Calculations on tetragonal Sc5Ru4Ge (P4/mmm) with r²SCAN yield an absorption cross section per unit volume of a small sphere in water from 400 to 700 nm of 14 μm²/μm³ and an absorption cross section per unit volume of a small sphere in water from 700 to 1350 nm of 7.1 μm²/μm³.
With r²SCAN, we obtain for orthorhombic YIrIn4 (Pmma) an absorption cross section per unit volume of a small sphere in water from 400 to 700 nm of 13 μm²/μm³ and an absorption cross section per unit volume of a small sphere in water from 700 to 1350 nm of 2.8 μm²/μm³.
With r²SCAN, we obtain for tetragonal Ti2CrPtN (P4/mmm) a d ln μ/d ln V of the magnetic moment μ of 1.12 and a hydrostatic bulk modulus of 205 GPa.
With r²SCAN, we obtain for BaPdAuGe2 (P4/nmm) an enthalpy of formation of -0.59 eV/atom.
With TASK, we obtain for MnPdO4 (P-1) a theoretical energy band gap of 1.51 eV.
With r²SCAN, we obtain for orthorhombic SrDy2S4 (Pnma) a Sr phonon band center of 107 cm^-1, a Dy phonon band center of 108 cm^-1 and a S phonon band center of 226 cm^-1.
With r²SCAN+rVV10, we obtain for C14H22O4 (P21) an energy above the convex hull of 163 meV per atom, a cohesion energy of 4.54 eV/atom and a density ρ of 1.40 g/cm3.
Calculations on a cubic RbCl(110)/tetragonal CuInS2(110) stack with r²SCAN+rVV10 yield a work of separation of 0.438 J/m2, a minimum distance across the interface d_min of 2.57 Å and an interface dipole (ID) of -2.01 eV.
With r²SCAN, we obtain for rhombohedral Lu6IrO12 (R-3) a linear thermal expansion coefficient αa at 300 K of 7.8 ppm/K, a b-axis CTE at 300 K of 7.8 ppm/K and a c-axis CTE at 300 K of 7.7 ppm/K.
Calculations on majindeite (Mg2Mo3O8) with r²SCAN with HSE06 band edges (remark: only lower bounds) yield a p-type pinning level above the valence band edge of 0.55 eV and an n-type doping limit below the CBM of -0.31 eV.
Calculations on Li2ThSnSe4 (P2/m) with PET-OMat-S+D3(BJ) (machine-learned potential) yield a lowest zone-centre optic mode frequency (negative when imaginary) of 43.23 cm^-1.
Calculations on the (101) surface of PtAl4Ge (P4/mmm) (13.8 Å film) with HSE (remark: doubtful) yield a work function Φ of 3.97 eV.
With r²SCAN+rVV10, we obtain for triclinic C9H8INO2S (P-1) a S quadrupolar coupling constant CQ (absolute value) of 28.1 MHz, a highest NQR transition frequency for S of 14.5 MHz, a Vzz(I) of 127 ×10²¹ V/m², an I quadrupolar asymmetry parameter ηQ of 0.08, an I quadrupolar coupling constant CQ (absolute value) of 2108 MHz and a highest NQR transition frequency for I of 632 MHz.
With r²SCAN, we obtain for Pd2BiTe (P-6m2) (+2.4% uniaxial strain along [1-100], other dimensions held) a theoretical energy band gap of 0.00 eV.
Calculations on rhombohedral Mg2SnS (R-3m) with r²SCAN yield an interband contribution to ε2 at 3 eV of 5.7 and an interband contribution to ε2 at 5 eV of 6.7.
With HSE, we obtain for tetragonal TaMnO2F4 (P4/mmm) (m/n superlattice, m = 1, n = 1) (remark: doubtful: it includes the strain energy of another functional's geometry) an enthalpy of formation of -2.68 eV/atom.
With HSE, we obtain for an O self-interstitial in ferroelectric orthorhombic HfO2 (remark: the host may rearrange around O_i(+2)) a total magnetization for charge state q = +2 of 0 Bohr magnetons.
With r²SCAN, we obtain for Sr2La4Sn3O2 (I4/mmm) an interband contribution to ε2 at 3 eV of 9.3 and an interband contribution to ε2 at 5 eV of 5.1.
Calculations on monoclinic Cs4Si2AsP3 (Cm) with r²SCANh yield an average volume per atom of 34.0 Å³/atom.
Calculations on a Cu interstitial defect in Al0.5N0.5 glass (⟨…⟩ over sites) with HSE (remark: this method failed its lab check in oxides; a learned potential made the glass) yield a charge-state transition level (−1/+1) referenced to the VBM of 2.87 eV and a charge-state transition level (−1/+1) under the CBM of 0.65 eV.
With GGA-PBEsol, we obtain for monoclinic ScInSe3 (P21/m) a lowest zone-centre optic mode frequency (negative when imaginary) of 25.04 cm^-1.
Calculations on a TiSi2(010) (Cmcm)/rhombohedral B(10-11) stack with r²SCAN+rVV10 yield a minimum distance across the interface d_min of 2.16 Å and an interface dipole (ID) of -0.882 eV.
With HSE06+D3(BJ), we obtain for monoclinic Sb4S3Te3 (Cm) a theoretical energy band gap of 0.53 eV.
Calculations on orthorhombic Ta2NbO7F (Cmmm) with r²SCAN yield a theoretical energy band gap of 2.28 eV.